When Zn(0001) on Nb2O5(100) (B-type pentoxide structure) is calculated with r²SCAN+rVV10 (remark: this method failed a lab check: a work of adhesion's change between two substrates), the interfacial work of separation is 0.52 J/m^2, the effective work of adhesion min(W_sep, 2γ_metal) is 0.52 J/m^2 and the Young's contact angle is 96 °.
We ran HSE06 + spin-orbit coupling on free carriers (electrons) in Li2BaMg2Ge2 [R-3m] and found that its peak τ-scaled power factor σS²/τ at 600 K under the constraint abs(S) ≥ 100 μV K⁻¹ is 24 ×10¹⁰ W/(m K² s) and its peak τ-scaled power factor σS²/τ at 900 K under the constraint abs(S) ≥ 100 μV K⁻¹ is 41 ×10¹⁰ W/(m K² s).
We ran DFT-r2SCAN on Cu3Zn2Ga [Cmmm] and found that its absorption cross section per particle volume (C_abs/V) for a small sphere immersed in water, 400 to 700 nm is 16 μm²/μm³ and its absorption cross section per particle volume (C_abs/V) for a small sphere immersed in water, 700 to 1350 nm is 3.2 μm²/μm³.
When NH4AlBr4 [I41/a] is calculated with DFT-HSE06, the calculated minimum direct band gap is 5.27 eV and the calculated SOC-corrected band gap is 5.20 eV.
We ran r²SCAN+rVV10 on NaTl2U3Se8 [R3m] and found that its mean Bader charge on sodium atoms is 0.87 e, its mean Bader charge on thallium atoms is 0.57 e, its mean Bader charge on uranium atoms is 1.99 e and its mean Bader charge on selenium atoms is -1.00 e.
When Mg2CrTaO6 [P21/m] is calculated with r²SCAN+U, the volume per atom is 10.2 A^3/atom.
We ran DFT-r2SCAN on Zr3Co6P5 [Pmmn] and found that its net spin moment is 0.05 μ_B/atom.
We ran DFT-r2SCAN on MnRu5Si4 [P4/mmm] and found that its number of 3d electrons per manganese atom in filled states is 5.5, its mean energy of the filled manganese 3d states measured from the Fermi level is -2.86 eV, its number of 4d electrons per ruthenium atom in filled states is 7.6, its mean energy of the filled ruthenium 4d states measured from the Fermi level is -3.11 eV, its number of 3p electrons per silicon atom in filled states is 2.6 and its mean energy of the filled silicon 3p states measured from the Fermi level is -5.18 eV.
When Na2SnTeO6 [P21/c] is calculated with DFT-r2SCAN, the stiffness matrix element C44 is 90.7 GPa, the stiffness matrix element C55 is 82.3 GPa, the stiffness matrix element C66 is 119 GPa, the stiffness matrix element C15 is -0.5 GPa, the stiffness matrix element C25 is -1.4 GPa and the stiffness matrix element C35 is 4.1 GPa.
When ditellurium iodide (Te2I) [C2/m] is calculated with LC-ωPBE, the calculated smallest direct gap is 5.526 eV.
When MgTiNi4 [F-43m] is calculated with DFT-PBEsol (remark: without LO-TO splitting), the highest optical phonon frequency at Γ is 400 cm⁻¹.
When K2GaI5 [I4mm] is calculated with r²SCAN + spin-orbit coupling, the r2SCAN band gap with spin-orbit coupling is 1.46 eV.
When GaSiO3 [P-31m] is calculated with derived from r²SCAN and from AFQMC on cohesion (with the RPA's size correction), the E_coh/V (AFQMC) is 0.481 eV/Å³.
When Ba2TeSe4 [P21/m] is calculated with r²SCAN+rVV10, the calculated minimum direct band gap with spin-orbit coupling is 1.11 eV.
We ran DFT-r2SCAN on Sr2YBiO6 [R-3] and found that its mean Bader charge on strontium atoms is 1.63 e, its mean Bader charge on yttrium atoms is 2.22 e, its mean Bader charge on bismuth atoms is 2.62 e and its mean Bader charge on oxygen atoms is -1.35 e.
When ScPt5Si [P4/mmm] is calculated with DFT-PBEsol, the average formation energy E_f for a vacancy set is 1.82 eV.
When holes in LaAu3Sc4O12 [Im-3] is calculated with r²SCAN + spin-orbit coupling, the thermoelectric power at 300 K and a carrier density of 1e+18 cm⁻³ is 755 uV/K, the thermoelectric power at 300 K and a carrier density of 1e+19 cm⁻³ is 557 uV/K, the thermoelectric power at 300 K and a carrier density of 1e+20 cm⁻³ is 358 uV/K and the thermoelectric power at 300 K and a carrier density of 1e+21 cm⁻³ is 158 uV/K.
When Sc2ZrNi4Si4 [Immm] is calculated with DFT-r2SCAN, the mean Bader charge on scandium atoms is 1.57 e, the mean Bader charge on zirconium atoms is 1.56 e, the mean Bader charge on nickel atoms is -0.58 e and the mean Bader charge on silicon atoms is -0.59 e.
When Cr2Co5Ir [Amm2] is calculated with DFT-r2SCAN, the resistivity × MFP, worst axis is 15.3 ×10⁻¹⁶ Ω m² and the transport spin polarization is -8 %.
We ran DFT-r2SCAN on Ta3Mo7 [C2/m] and found that its resistivity × MFP, worst axis is 9.31 ×10⁻¹⁶ Ω m².
We ran PBEsol+DMFT on Z phase (NbCrN) (+0.8% biaxial strain parallel to (100)) and found that its max. long-lived d moment (PM state) is 0.127 μB, its largest unscreened (instantaneous) d-shell local moment is 1.919 μB and its mass enhancement factor is 1.225.
When α-rhombohedral boron is calculated with r²SCAN + spin-orbit coupling, the r2SCAN band gap with spin-orbit coupling is 1.60 eV. Measurements on B (β, R-3m) find a band gap of 1.5 eV (300 K).
We ran r²SCAN shifted to the HSE06 gap on TbDyO2(CN2) [P3m1] (remark: 4f levels left out) and found that its energy at which direct absorption first reaches 1 per micrometre is 5.92 eV, its calculated onset energy in excess of the band gap E_g is 0.75 eV, its energy at which direct absorption first reaches 10 per micrometre is 6.27 eV, its direct absorption coefficient at 589 nm is 0.00 per μm and its theoretical maximum power conversion efficiency of a 0.5 μm thick solar cell from direct absorption is 0.0 %.
We ran DFT-PBEsol on Ca3Sc4O9 [R-3] and found that its effective mass of electrons is 0.85 m_e.